Formula  Space group  Functional  Remark  Total spin moment per formula unit [μB]
CeCu2Si2  I4/mmm  DFT (PBE)  -  0.00
cubic Li7Zn5Ge3  P-43m, no. 215  DFT (PBEsol)  -  0.00
KEuPSe4  P21/m  r²SCAN+D3  -  7.0
monoclinic BiZrO4  P2/c, no. 13  r2SCAN meta-GGA  -  0.00
cubic Ho5Sc3Ir2Al2  F-43m, no. 216  r2SCAN meta-GGA  4f moments left out  0.00
tetragonal LiVH4  I41md, no. 109  DFT (PBEsol)  not the ground state  2.00
orthorhombic CoCuAl  Pmmm, no. 47  DFT (PBEsol)  another spin order may be lower  1.28
hexagonal Mn3Co3Ge2As  P-62m, no. 189  r2SCAN meta-GGA  -  11.95
trigonal ZrW2Cr3N6  P312, no. 149  sX-LDA  another spin order may be lower  6.40
cubic Rb2GaCrCl6  Fm-3m, no. 225  r²SCAN+U  -  0.00
cubic Laves phase GdNi2  -  r2SCAN meta-GGA  -  7.06
cubic Mo3Ru  Pm-3n, no. 223  r2SCAN meta-GGA  -  0.00